AlAu2Ti3 [P4/mmm, no. 123] / r2SCAN / Ti 3d PDOS at E_F (states/eV/Ti atom): 0.84 / Au 5d PDOS at E_F (states/eV/Au atom): 0.12 / Al 3p PDOS at E_F (states/eV/Al atom): 0.13
Al3In2Sb5 [R3m, no. 160] / r2SCANh+SOC / calculated lowest direct bandgap: 1.205 eV
ZnZrPN [R-3m, no. 166] / r2SCAN / calculated minimum direct band gap: 1.25 eV
Nb3TiCN3 [Pm-3m, no. 221], point defect Si_C, 1 in 4 / AM05 (remark: doubtful: it includes the strain energy of another functional's geometry) / substitution energy E_sub: 4.10 eV
U3ScSb5 [P63/mcm] / r2SCAN+rVV10 / U-site μ_spin magnitude (incl. SOC): 2.31 μB / total m_s (with SOC): 7.01 μB per formula unit
AlAgNiZr [P-3m1, no. 164] / HSE06 / min. optical phonon freq. at Γ (imag. as negative): 98.86 cm^-1
glassy 58.7In2O3·41.3SnO2 / r2SCAN+rVV10 (remark: a learned potential made the glass) / electronic contribution to the dielectric constant: 4.47 / total static dielectric constant: 16.6
Sc5O5N [C2/m, no. 12] / r2SCAN / bulk modulus B_0: 180 GPa
Zn2Si2AsP3 [C2, no. 5], n-type carriers / r2SCAN with spin–orbit coupling / thermopower at 300 K for a doping level of 1e+18 cm⁻³: -479 μV K⁻¹ / thermopower at 300 K for a doping level of 1e+19 cm⁻³: -286 μV K⁻¹ / thermopower at 300 K for a doping level of 1e+20 cm⁻³: -123 μV K⁻¹ / thermopower at 300 K for a doping level of 1e+21 cm⁻³: -34 μV K⁻¹
AuV [P21/m, no. 11] / r2SCAN / density of states within about 0.2 eV of the Fermi energy: 0.880 states/eV per atom / average band velocity magnitude at E_F: 3.380 10⁵ m/s
AcCl3 [P63/m, no. 176] / r2SCAN+rVV10 / CBM effective mass: 0.86 m_e
Sr2HfPtO6 [C2/m], neutral Pt-on-Sr antisite, 30-atom cell, from the pure elements / SevenNet-0 (machine-learned potential) / formation enthalpy: 7.38 eV